## TiTlAg3S4 (P-43m, No. 215)
r2SCAN results
volume of the conventional unit cell (9 atoms): 233.0 Å³

## Na3H6VO7 (R3, No. 146)
PBE results
conventional cell volume (hexagonal axes, Z = 3): 501.5 Å³

## W2SeTe3 (P3m1, No. 156)
PBE+D3(BJ) results
cell volume: 138.5 Å³
number of atoms in the cell: 6

## ReSTe (F-43m, No. 216)
PBEsol results
conventional cell volume (Z = 16): 1009 Å³
volume per atom: 21.03 Å³

## Sc3Fe2AlO9 (Cmmm)
PBEsol results
volume of the conventional unit cell: 288.9 Å³
number of formula units Z: 2
volume per atom: 9.629 Å³

## AlGa3P3Sb (Pmm2, No. 25)
LDA results
unit cell volume: 172.5 Å³
number of atoms in the cell: 8

## Ti2BeO4 (P21/c, No. 14)
r²SCAN+U results
conventional cell volume: 277.8 Å³
number of formula units Z: 4

## AlGa2Sc2N5 (R3m, No. 160)
PET-OMat-S (machine-learned potential) results
volume of the unit cell (hexagonal axes, 30 atoms): 381.5 Å³
volume per atom: 12.72 Å³

## NbNi2Sn (Fm-3m)
PBEsol results
unit cell volume: 229.1 Å³
number of formula units Z: 4

## AuFe2MnN (P4/mmm, No. 123)
r2SCAN results
cell volume V: 60.40 Å³
number of formula units Z: 1

## Ge
PBE results
volume of the conventional unit cell: 193.4 Å³
number of atoms in the cell: 8

## VCoAs (F-43m)
r2SCAN results
unit cell volume (12 atoms): 166.9 Å³

## Be2BaAs2 (I4/mmm, No. 139)
r2SCAN results
unit cell volume: 198.3 Å³
number of formula units Z: 2

## WO2 (P21/c)
PBEsol results
unit cell volume: 118.3 Å³
number of atoms in the cell: 12

## MnFe2Si (Fm-3m)
r2SCAN results
conventional cell volume (16 atoms): 171.1 Å³

## NiPtSiGe (P4mm, No. 99)
PET-OMat-S (machine-learned potential) results
unit cell volume (4 atoms): 56.46 Å³
volume per atom: 14.12 Å³